Calculated properties

Crystal	Symmetry	Functional	Result
Mo2P3F3	Cmmm	r2SCAN	cell volume 323.6 Å³; number of atoms in the cell 16
ordered Ag2Te0.5Se0.5	P4mm	vdW-DF3-opt1	cell volume 147.9 Å³; number of atoms in the cell 6
lanthanum manganese silicide (La3MnSi5)	Imma	r2SCAN	cell volume 790.9 Å³; number of atoms in the cell 36
CaGe2Cl6	P2_1/c	r2SCAN+rVV10	cell volume 490.1 Å³; number of atoms in the cell 18
zirconium nickel copper arsenide (ZrNiCuAs2)	P3m1	PBE	cell volume (5 atoms) 84.40 Å³; volume per atom 16.88 Å³
scandium yttrium nitride (Sc5YN6)	C2/m	PET-MAD-S 1.6 (machine-learned potential)	cell volume (Z = 2) 284.5 Å³
MgBe2F6	I-42m	PBE	cell volume (36 atoms) 792.4 Å³
SrPbSO6	P312	PBEsol	cell volume 120.6 Å³; number of formula units Z 1; volume per atom 13.40 Å³
indium gallium antimonide (InGa2Sb3)	I-4m2	LDA	cell volume 356.6 Å³; number of formula units Z 2
MgHfGa2	P4/mmm	MACE-MPA-0 (machine-learned potential)	cell volume 71.42 Å³; number of formula units Z 1
cadmium iron oxide (CdFeO3)	R-3	HSE06	cell volume (hexagonal axes) 315.3 Å³; number of formula units Z 6
B2 MgAg	-	TPSS	cell volume (2 atoms) 36.32 Å³; volume per atom 18.16 Å³
niobium lead sulfide (NbPbS2)	P6_3/mmc	PET-OMAD-S (machine-learned potential)	cell volume (Z = 2) 170.6 Å³; volume per atom 21.33 Å³
cesium silver chloride (CsAgCl2)	Pa-3	r2SCAN	cell volume (16 atoms) 609.6 Å³
K2BaSiTe4	I-42m	r2SCAN+rVV10	cell volume (16 atoms) 573.1 Å³
praseodymium titanium germanide (PrTiGe)	P4/nmm	PBEsol	cell volume (Z = 2) 126.3 Å³
scandium sulfide (Sc4S3)	R-3m	LDA	cell volume (hexagonal axes) 373.0 Å³; number of formula units Z 3
Ga4TeSeS2	Cm	PET-OMAD-S+D3(BJ) (machine-learned potential)	cell volume 363.4 Å³; number of formula units Z 2; volume per atom 22.71 Å³
thallium triiodide (TlI3)	C2/m	r2SCAN+rVV10	cell volume 666.7 Å³; number of atoms in the cell 16
FePd2Cu	I4/mmm	r2SCAN	cell volume (Z = 2) 108.0 Å³
magnesium orthosilicate (Mg2SiO4)	Cmc2_1	MS0	cell volume 243.0 Å³; number of atoms in the cell 28; volume per atom 8.678 Å³
open-framework silicon (Si24)	-	SCC-DFTB (tight binding)	cell volume 527.7 Å³; number of atoms in the cell 24
Ba3AgSb2O9	P-3m1	r2SCAN	cell volume (15 atoms) 216.0 Å³
barium mercury sulfide (BaHgS2)	Pmc2_1	RPBE	cell volume 489.1 Å³; number of atoms in the cell 16